DFT results

With r2SCAN meta-GGA, we obtain for monoclinic CdMnPa2O8 (C2, No. 5) a mean atoms-in-molecules (AIM) basin volume for Cd of 13.7 Å3, a mean atoms-in-molecules (AIM) basin volume for Mn of 7.3 Å3, a mean atoms-in-molecules (AIM) basin volume for Pa of 15.0 Å3 and a mean atoms-in-molecules (AIM) basin volume for O of 12.2 Å3.
With r2SCAN meta-GGA, we obtain for Mg5In6Sn (Immm) a mean atoms-in-molecules (AIM) basin volume for Mg of 8.4 Å3, a mean atoms-in-molecules (AIM) basin volume for In of 34.4 Å3 and a mean atoms-in-molecules (AIM) basin volume for Sn of 32.3 Å3.